1. TaVIr2Si2 [Pm], 193Ir Mössbauer spectrum: DFT-r2SCAN site-averaged isomer shift δIS (rel. to Ir metal) 1.70 mm/s
2. Zr2CrCoIr2Al2 [#115], 193Ir Mössbauer parameters: DFT-r2SCAN site-averaged isomer shift δIS (rel. to Ir metal) 0.83 mm/s